With HSE06 + SOC, we obtain for p-type carriers in B3 beryllium sulfide a maximum PF/τ at room temperature with a Seebeck coefficient of at least 100 μV/K in magnitude of 17 ×10¹⁰ W/(m K² s).
Calculations on conduction electrons in InSn2Br5 in I4/mcm, No. 140 with r2SCAN + SOC yield a maximum S²σ/τ at room temperature of 7.5 ×10¹⁰ W/(m K² s), a maximum S²σ/τ at 600 K of 15 ×10¹⁰ W/(m K² s) and a maximum S²σ/τ at 900 K of 28 ×10¹⁰ W/(m K² s).
With HSE06 + SOC, we obtain for conduction electrons in HgGeS in P3m1, No. 156 a maximum S²σ/τ at room temperature of 11 ×10¹⁰ W/(m K² s), a maximum S²σ/τ at 600 K of 28 ×10¹⁰ W/(m K² s) and a maximum S²σ/τ at 900 K of 51 ×10¹⁰ W/(m K² s).
With r2SCAN + SOC, we obtain for conduction electrons in WMoS4 in P-6m2, No. 187 (remark: The undoped crystal's own electrons and holes change the coefficient by 10 μV/K or more up to 10¹⁸ per cm³ at 900 K, and the second set's often at heavier doping and lower temperature too. Those values hang on the gap, and on giving electrons and holes the same relaxation time. r2SCAN usually makes a gap too narrow. HSE06 gives these bands a gap of 1.34 eV) a maximum S²σ/τ at room temperature of 20 ×10¹⁰ W/(m K² s), a maximum S²σ/τ at 600 K of 52 ×10¹⁰ W/(m K² s) and a maximum S²σ/τ at 900 K of 75 ×10¹⁰ W/(m K² s).
Calculations on p-type carriers in BeCdSn2As4 in I-42m, No. 121 with r2SCAN + SOC (remark: The undoped crystal's own electrons and holes change the coefficient by 10 μV/K or more up to 10¹⁹ per cm³ at 600 K and up to 10²⁰ at 900 K, and the second set's often at heavier doping and lower temperature too. Those values, of which some even have their sign reversed, hang on the gap, and on giving electrons and holes the same relaxation time. r2SCAN usually makes a gap too narrow. HSE06 gives these bands a gap of 0.60 eV) yield a maximum S²σ/τ at room temperature of 8.2 ×10¹⁰ W/(m K² s), a maximum S²σ/τ at 600 K of 29 ×10¹⁰ W/(m K² s) and a maximum S²σ/τ at 900 K of 53 ×10¹⁰ W/(m K² s).
Calculations on conduction electrons in KTlO2 in R-3m, No. 166 with r2SCAN + SOC yield a maximum S²σ/τ at room temperature of 2.3 ×10¹⁰ W/(m K² s), a maximum S²σ/τ at 600 K of 6.4 ×10¹⁰ W/(m K² s) and a maximum S²σ/τ at 900 K of 11 ×10¹⁰ W/(m K² s).
With HSE06 + SOC, we obtain for conduction electrons in Hf7ZrO16 in I-4m2, No. 119 a maximum S²σ/τ at room temperature of 8.6 ×10¹⁰ W/(m K² s), a maximum S²σ/τ at 600 K of 19 ×10¹⁰ W/(m K² s) and a maximum S²σ/τ at 900 K of 24 ×10¹⁰ W/(m K² s).
With r2SCAN + SOC, we obtain for holes in Sb4Se3 in R-3m (remark: The undoped crystal's own electrons and holes change the coefficient by 10 μV/K or more up to 10¹⁹ per cm³ at 300 K, up to 10²⁰ at 600 K and up to 10²⁰ at 900 K, and the second set's often at heavier doping and lower temperature too. Those values, of which some even have their sign reversed, hang on the gap, and on giving electrons and holes the same relaxation time. r2SCAN usually makes a gap too narrow. HSE06 gives these bands a gap of 0.04 eV) a maximum S²σ/τ at room temperature of 10 ×10¹⁰ W/(m K² s), a maximum S²σ/τ at 600 K of 26 ×10¹⁰ W/(m K² s) and a maximum S²σ/τ at 900 K of 33 ×10¹⁰ W/(m K² s).
With r2SCAN + SOC, we obtain for p-type carriers in cobalt phosphosulfide in Pbca, No. 61 (remark: The undoped crystal's own electrons and holes change the coefficient by 10 μV/K or more up to 10¹⁸ per cm³ at 900 K, and the second set's often at heavier doping and lower temperature too. Those values hang on the gap, and on giving electrons and holes the same relaxation time. r2SCAN usually makes a gap too narrow. HSE06 gives these bands a gap of 1.88 eV) a maximum S²σ/τ at room temperature of 11 ×10¹⁰ W/(m K² s), a maximum S²σ/τ at 600 K of 29 ×10¹⁰ W/(m K² s) and a maximum S²σ/τ at 900 K of 43 ×10¹⁰ W/(m K² s).
Calculations on conduction electrons in Zn2AlAsO6 in C2/c, No. 15 with HSE06 + SOC yield a maximum S²σ/τ at room temperature of 2.4 ×10¹⁰ W/(m K² s), a maximum S²σ/τ at 600 K of 6.5 ×10¹⁰ W/(m K² s) and a maximum S²σ/τ at 900 K of 12 ×10¹⁰ W/(m K² s).
With HSE06 + SOC, we obtain for p-type carriers in YMoN3 in Ama2, No. 40 a maximum S²σ/τ at room temperature of 31 ×10¹⁰ W/(m K² s), a maximum S²σ/τ at 600 K of 50 ×10¹⁰ W/(m K² s) and a maximum S²σ/τ at 900 K of 56 ×10¹⁰ W/(m K² s).
Calculations on electrons in NdZnSbO in P4/nmm with r2SCAN + SOC (remark: The undoped crystal's own electrons and holes change the coefficient by 10 μV/K or more up to 10¹⁹ per cm³ at 600 K and up to 10¹⁹ at 900 K, and the second set's often at heavier doping and lower temperature too. Those values hang on the gap, and on giving electrons and holes the same relaxation time. r2SCAN usually makes a gap too narrow. In the DFT code and without spin-orbit coupling, HSE06 gives these bands a gap of 0.83 eV) yield a maximum PF/τ at room temperature with a Seebeck coefficient of at least 100 μV/K in magnitude of 4.1 ×10¹⁰ W/(m K² s), a maximum PF/τ at 600 K with a Seebeck coefficient of at least 100 μV/K in magnitude of 10 ×10¹⁰ W/(m K² s) and a maximum PF/τ at 900 K with a Seebeck coefficient of at least 100 μV/K in magnitude of 33 ×10¹⁰ W/(m K² s).